compound, symmetry, case, observed, method, remark, result
AgIn2SbTe2, Cmc21, C on Sb's site, -, DFT-HSE06, -, transition level above valence band (0/-1) 0.17 eV; transition level below conduction band (0/-1) 0.30 eV
tetragonal ordered In0.25Ga0.75P0.5Sb0.5, No. 119, -, -, DFT-PBEsol, -, energy relative to the Cmm2 order 12.76 meV/atom
dmitryivanovite (monocalcium aluminate), -, -, density = 2982 kg/m³ (monoclinic), DFT-HSE06, -, calculated least direct gap 6.26 eV; density 2.98 g/cm³; energy above competing phases 1 meV/atom
I4/mcm Fe2B(101) on P-3m1 La2O2Se(01-11), -, -, -, r2SCAN+rVV10, this method failed a lab check: work of separation, work of separation 1.70 J/m²
LaYAg, I4mm, -, -, DFT-r2SCAN, -, resistivity times mean free path along worst axis 34.4 ×10⁻¹⁶ Ω m²; spin polarisation of current -19 %
cubic lanthanum rhodium hydride LaRhH3, No. 221, -, -, DFT-r2SCAN, -, energy to give off H2 0.92 eV per molecule; mass that the first step gives off as H2 0.72 %
hexagonal intermetallic Zr6FeGa2, No. 189, -, -, r2SCAN+DMFT at 600 K with a fixed double counting, -, resistivity's change with a tenth of the assumed scattering rate 88 %
In0.5Al0.0625Ga0.4375As/In0.25Al0.75As0.875Sb0.125 on InP(001), -, -, -, HSE06 with spin–orbit coupling, -, electron barrier from the first layer into the second 0.762 eV; hole barrier from the first layer into the second 0.151 eV; calculated first layer's gap 0.742 eV; calculated second layer's gap 1.655 eV
NaTl-type LiGa, -, -, -, r2SCAN with spin–orbit coupling, "The undoped crystal's own electrons and holes change the coefficient by 10 μV/K or more up to 10²⁰ per cm³ at 300 K, up to 10²⁰ at 600 K and up to 10²⁰ at 900 K, and the second set's often at heavier doping and lower temperature too. Those values, of which some even have their sign reversed, hang on the overlap, and on giving electrons and holes the same relaxation time. r2SCAN can close a real gap. HSE06 gives these bands no gap", undoped Seebeck coefficient with scattering by density of states (300 K) 106 μV/K; undoped Seebeck coefficient with scattering by density of states (600 K) 89 μV/K; undoped Seebeck coefficient with scattering by density of states (900 K) 74 μV/K
AgZnIn4, I422, -, -, DFT-r2SCAN, -, volume 22.1 Å³ per atom
K2AuVSe4, Fddd, -, -, r2SCAN+rVV10, -, mean Bader basin volume (K) 21.6 Å³; mean Bader basin volume (Au) 26.0 Å³; mean Bader basin volume (V) 10.5 Å³; mean Bader basin volume (Se) 35.4 Å³
(0 0 1) triclinic molybdenum ruthenium telluride Mo2RuTe4 surface, No. 2, 14.1 Å slab, -, DFT-HSE06, -, calculated smallest direct gap 0.671 eV
orthorhombic BaAuSeF, No. 67, -, -, DFT-r2SCAN, -, "rms displacement along one axis (F, 0 K) 6.7 pm; rms displacement along one axis (F, 300 K) 11.9 pm; rms displacement along one axis (Se, 0 K) 4.5 pm; rms displacement along one axis (Se, 300 K) 11.8 pm; rms displacement along one axis (Ba, 0 K) 3.9 pm; rms displacement along one axis (Ba, 300 K) 10.4 pm"
trigonal cesium nickel selenide CsNi2Se3, No. 164, -, -, r2SCAN+rVV10, -, distance to the next valence band 0.00 eV
LaCo3CuC, P6/mmm, -, -, MS-PBEl, -, density of states within about 0.4 eV of the Fermi level 0.659 states/eV per atom
orthorhombic manganese cobalt gallium germanide Mn2Co2GaGe, No. 26, -, -, DFT-r2SCAN, -, energy of formation -0.19 eV per atom